{"formula": "monoclinic Ga2O3", "case": "(S_O–Zr_Ga) defect complex", "xc": "PBE0", "remark": "S_O–Zr_Ga(+5) may not be converged; the host may rearrange around S_O–Zr_Ga(+5)", "transition level ε(+3/+5) measured from the VBM [eV]": 1.36}
{"formula": "amorphous Zr0.68Hf0.16Y0.16O1.92", "xc": "r2SCAN+rVV10", "remark": "a learned potential made the glass", "density ρ [g cm⁻³]": 6.11}
{"formula": "PdTe on 4H-SiC(000-1)", "xc": "r2SCAN with HSE06 band edges", "remark": "this method failed its lab check", "φBn [eV]": 1.86, "φBp [eV]": 1.28}
{"formula": "Ba1 O2 Se2 Sr1 Zn2", "sg": "No. 156", "case": "K_Ba, in the growth that favours it most", "xc": "r2SCAN with HSE06 band edges", "remark": "further charges may be stable", "ΔEf(q = 0) with the Fermi energy at the VBM [eV]": 1.57, "ΔEf(q = -1) with the Fermi energy at the VBM [eV]": 2.03}